Compound & Space group & Method & Result \\
\hline
In₃Zr & Fmmm, #69 & DFT (PBEsol) & unit cell volume (16 atoms) 348.5 Å³ \\
NS & P21/c & HSE06+D3 & unit cell volume 145.7 Å³; number of formula units Z 4; volume per atom 18.22 Å³ \\
PbTeO3 & P41 & DFT (r2SCAN) & unit cell volume (20 atoms) 345.0 Å³ \\
AuHgSCl & P2₁/m, #11 & r2SCAN+D3 & unit cell volume 204.3 Å³; number of atoms in the cell 8 \\
niobium oxide dibromide (NbOBr₂) & C2, #5 & rVV10 & unit cell volume 371.9 Å³; number of formula units Z 4 \\
Cd3Hg3Se2Te3S & Cm & Stillinger-Weber (force field) & unit cell volume 723.5 Å³; number of atoms in the cell 24 \\
MnCo2Ni4Pt & Fmm2 & DFT (r2SCAN) & unit cell volume (Z = 4) 373.9 Å³ \\
Sn₂AlY₅ & Cmcm, #63 & DFT (r2SCAN) & unit cell volume 908.8 Å³; number of formula units Z 4; volume per atom 28.40 Å³ \\